crystal; space group; functional; conventional cell volume (22 atoms) [Å³]
trigonal Li2Co3O6; P-3m1, no. 164; r²SCAN+U+rVV10; 185.2